SrF2(110) on cubic C(110), fit 2; r²SCAN+rVV10; shortest interatomic distance across the interface 2.98 Å
Hf5Ge3(10-10) on GaAs(110); r²SCAN+rVV10; shortest interatomic distance across the interface 2.62 Å; interfacial dipole -0.71 eV
YPt2(111) on rhombohedral InSe(0001); r²SCAN+rVV10; shortest interatomic distance across the interface 2.46 Å; interfacial dipole -1.34 eV
trigonal SiO2(10-10) on ZnSe(110); r²SCAN+rVV10; shortest interatomic distance across the interface 1.83 Å
IrO2(101) on Li2O(111); r²SCAN+rVV10; shortest interatomic distance across the interface 1.81 Å; interfacial dipole 2.72 eV
Fm-3m Yb(100) on Fm-3m BaO(100); r²SCAN+rVV10; shortest interatomic distance across the interface 2.22 Å; interfacial dipole 1.84 eV
LiZn(100) on InSb(100); r²SCAN+rVV10; shortest interatomic distance across the interface 2.63 Å; interfacial dipole -0.91 eV
TiRu(110) on AlN(11-20); r²SCAN+rVV10; shortest interatomic distance across the interface 1.98 Å; interfacial dipole 0.788 eV